Computed values

Task: estimate the r2SCAN+rVV10 result for SrHfO3 (space group Pnma, #62).
Answer: total spin moment 0.00 μB per formula unit

Task: estimate the r2SCAN+U result for CaUNbO6 (space group P-31c, #163).
Answer: net magnetic moment 1.00 μB/formula unit

Q: What does r2SCAN+U give for Ba(VO)2(PO4)2·4H2O (space group P-1) (remark: the magnetic order is undecided)?
A: The total spin moment is 2.00 μB/formula unit.

Q: What does r2SCAN give for alpha-LiFeO2-type LiInO2?
A: The net magnetic moment is 0.00 μB/formula unit.

Q: What does r2SCAN give for Ag2HfIrO5 (space group C2/m, #12) (remark: the magnetic order is undecided)?
A: The total spin moment is 0.00 μB/formula unit.

Task: estimate the r2SCAN+rVV10 result for BiScIrO6 (space group P321, #150).
Answer: total magnetic moment 0.00 μB/formula unit

Task: estimate the r2SCAN result for rock-salt LuBi.
Answer: total magnetic moment per formula unit 0.00 μB

Q: What does r2SCAN give for C12A7 electride (Ca6Al7O16)?
A: The net magnetic moment is 0.00 μB per formula unit.

Task: estimate the PBEsol result for Sc3FeC4 (space group Immm, #71).
Answer: net moment per formula unit 0.54 μB

Q: What does r2SCAN give for CaMn2Si2 (space group I4/mmm)?
A: The magnetic moment is 0.00 μB/formula unit.

Q: What does r2SCAN give for SrAlF5 (space group C2/c, #15)?
A: The magnetic moment is 0.00 μB per formula unit.

Q: What does r2SCAN+rVV10 give for MnFe2Ni2 (space group R-3m) (remark: another spin order may be lower)?
A: The total magnetic moment is 11.05 μB per formula unit.

Q: What does HSE06 give for La2ZnPdO6 (space group R-3, #148)?
A: The magnetic moment is 0.00 μB per formula unit.

Task: estimate the r2SCAN result for Co3Zn2 (space group R-3m).
Answer: total magnetization per formula unit 1.59 μB

Task: estimate the r2SCAN+rVV10 result for Sn3Ge4Si (space group Pmn21).
Answer: net magnetic moment 0.00 μB/formula unit

Task: estimate the r2SCAN+rVV10 result for CsLuZnSe3 (space group Cmcm, #63).
Answer: total spin moment per formula unit 0.00 μB

Task: estimate the PBEsol result for HoRuGa3 (space group Pm-3m) (remark: 4f moments left out).
Answer: total spin moment per formula unit 0.00 μB

Q: What does HSE06 give for MgAl3As3Te (space group Pca21, #29)?
A: The magnetic moment is 0.00 μB per formula unit.

Q: What does r2SCAN give for SrCd3O4 (space group Cmmm, #65)?
A: The total magnetic moment is 0.00 μB per formula unit.

Task: estimate the r2SCAN+rVV10 result for BaI4 (space group Cmcm).
Answer: total magnetization per formula unit 0.00 μB

Q: What does r2SCAN give for AgAuS (space group Fddd, #70)?
A: The magnetic moment is 0.00 μB per formula unit.

Q: What does r2SCAN+rVV10 give for Al2MoTe4 (space group R-3m, #166) (remark: the magnetic order is undecided)?
A: The magnetic moment per formula unit is 0.00 μB.

Task: estimate the r2SCAN+rVV10 result for La5BiS9 (space group Cmc21).
Answer: total magnetic moment 0.00 μB/formula unit

Task: estimate the r2SCAN+rVV10 result for Rb3Ag11Cd10 (space group P-6, #174).
Answer: magnetic moment 0.00 μB/formula unit